Computed values

Crystal & Space group & System & Method & Result \\
\hline
GeVO4 & Cmmm, No. 65 & at 300 K & r2SCAN+U & lattice thermal conductivity within one 100 nm grain (a) 13 W/(m K); lattice thermal conductivity within one 100 nm grain (b) 17 W/(m K); lattice thermal conductivity within one 100 nm grain (c) 23 W/(m K) \\
SrSO4 (strontium sulphate) & P6_422, No. 181 & at 600 K & r2SCAN meta-GGA & lattice thermal conductivity within one 100 nm grain (a) 1.0 W/(m K); lattice thermal conductivity within one 100 nm grain (b) 1.0 W/(m K) \\
ordered GeTe0.5S0.5 & P2_1/m, No. 11 & at 300 K & r2SCAN meta-GGA & lattice thermal conductivity within one 100 nm grain (a) 1.2 W/(m K); lattice thermal conductivity within one 100 nm grain (b) 1.6 W/(m K); lattice thermal conductivity within one 100 nm grain (c) 0.44 W/(m K) \\
Cu2GeSe3 (copper germanium selenide) & Cc, No. 9 & at 300 K & r2SCAN meta-GGA & lattice thermal conductivity within one 100 nm grain (a) 2.2 W/(m K); lattice thermal conductivity within one 100 nm grain (b) 2.0 W/(m K); lattice thermal conductivity within one 100 nm grain (c) 2.1 W/(m K) \\
ZrEuS3 & Pnma, No. 62 & at 300 K & r2SCAN meta-GGA & lattice thermal conductivity within one 100 nm grain (a) 1.8 W/(m K); lattice thermal conductivity within one 100 nm grain (b) 1.6 W/(m K); lattice thermal conductivity within one 100 nm grain (c) 1.5 W/(m K) \\
ScRbS2 & R-3m, No. 166 & at 600 K & r2SCAN meta-GGA & lattice thermal conductivity within one 100 nm grain (a) 2.1 W/(m K); lattice thermal conductivity within one 100 nm grain (b) 2.1 W/(m K); lattice thermal conductivity within one 100 nm grain (c) 1.1 W/(m K) \\
InBiS3 & P2_1/m, No. 11 & at 300 K & r2SCAN+rVV10 & lattice thermal conductivity within one 100 nm grain (a) 0.89 W/(m K); lattice thermal conductivity within one 100 nm grain (b) 2.0 W/(m K); lattice thermal conductivity within one 100 nm grain (c) 1.1 W/(m K) \\
SiNF & Pmn2_1, No. 31 & at 600 K & r2SCAN+rVV10 & lattice thermal conductivity within one 100 nm grain (a) 21 W/(m K); lattice thermal conductivity within one 100 nm grain (b) 1.7 W/(m K); lattice thermal conductivity within one 100 nm grain (c) 16 W/(m K) \\
GeSiAsP & P3m1, No. 156 & at 300 K & r2SCAN+rVV10 & lattice thermal conductivity within one 100 nm grain (a) 23 W/(m K); lattice thermal conductivity within one 100 nm grain (b) 23 W/(m K); lattice thermal conductivity within one 100 nm grain (c) 1.1 W/(m K) \\
InF2 & C2/c, No. 15 & at 300 K & r2SCAN meta-GGA & lattice thermal conductivity within one 100 nm grain (a) 0.84 W/(m K); lattice thermal conductivity within one 100 nm grain (b) 0.89 W/(m K); lattice thermal conductivity within one 100 nm grain (c) 1.1 W/(m K) \\
Zr3O3N2 & Cmc2_1, No. 36 & at 600 K & r2SCAN meta-GGA & lattice thermal conductivity within one 100 nm grain (a) 4.2 W/(m K); lattice thermal conductivity within one 100 nm grain (b) 3.0 W/(m K); lattice thermal conductivity within one 100 nm grain (c) 3.8 W/(m K) \\
Mn2SrS4 & Fdd2, No. 43 & at 300 K & r2SCAN meta-GGA & lattice thermal conductivity within one 100 nm grain (a) 2.1 W/(m K); lattice thermal conductivity within one 100 nm grain (b) 1.3 W/(m K); lattice thermal conductivity within one 100 nm grain (c) 1.6 W/(m K) \\